Calculated properties

Within HSE06+D3, rhombohedral Rb2O (space group #166) is found to have a total spin moment per formula unit of 0.00 μB. Within r2SCAN, Cs2NaP3O9 (space group P213) is found to have a magnetic moment per formula unit of 0.00 μB. TlCuO (space group C2/c) was studied in r2SCANh, where its total magnetic moment equals 0.00 μB per formula unit. Within AM05, tetragonal La2MnZnN (space group #123) is found to have a magnetic moment of 0.00 μB/formula unit. Within r2SCAN, VWO5 (space group Amm2) (remark: another spin order may be lower) is found to have a magnetic moment of 0.89 μB per formula unit. Ge7OsTe16 (space group I-4) was studied in r2SCAN+rVV10, where its net moment per formula unit equals 0.00 μB. trigonal CeIrSb (space group #156) was studied in r2SCAN, where its magnetic moment per formula unit equals 0.00 μB. Within r2SCAN, rhombohedral Sr6ScAl(BO3)6 (space group #148) is found to have a magnetic moment of 0.00 μB per formula unit.